Calculated properties

Ag$_{2}$CdSiSeS$_{3}$ [#1] by DFT-r2SCAN => volume of the conventional unit cell 184.7 Å³, number of formula units Z 1